Calculated properties

| Compound | Space group | Functional | Result |
|---|---|---|---|
| As1 Ge2 P3 Zn2 | #5 | r2SCAN | Fröhlich α (holes) 0.118; polaron binding energy for holes 5.0 meV; average LO phonon energy 42 meV |
| Pt1 S2 | #166 | r2SCAN+rVV10 and r2SCAN | Fröhlich α (holes) 0.112; polaron binding energy for holes 4.5 meV; polaron-renormalized hole effective mass 1.1 m₀; average LO phonon energy 40 meV |
| Sr5SeS4 | C2/m | r2SCAN+rVV10 and r2SCAN | Fröhlich α (holes) 2.30; polaron binding energy for holes 80 meV; polaron-renormalized hole effective mass 1.2 m₀; average LO phonon energy 34 meV |
| Li4 Nb1 O12 Ta3 | #146 | r2SCAN | Fröhlich α (holes) 4.71; polaron binding energy for holes 424 meV; average LO phonon energy 84 meV |
| Ag1 Nb1 Rb2 S4 | #70 | r2SCAN+rVV10 and r2SCAN | Fröhlich α (holes) 3.85; polaron binding energy for holes 71 meV; polaron-renormalized hole effective mass 4.4 m₀; average LO phonon energy 17 meV |
| Cu1 Na1 S3 Zr1 | #63 | r2SCAN | Fröhlich α (holes) 2.15; polaron binding energy for holes 68 meV; polaron-renormalized hole effective mass 1.3 m₀; average LO phonon energy 32 meV |
| Hf2 O7 Sc2 | #12 | r2SCAN | Fröhlich α (holes) 4.70; polaron binding energy for holes 333 meV; average LO phonon energy 66 meV |
| ordered WSe0.5S1.5 | #187 | r2SCAN+rVV10 and r2SCAN | Fröhlich α (holes) 0.007; polaron binding energy for holes 0.26 meV; polaron-renormalized hole effective mass 0.68 m₀ |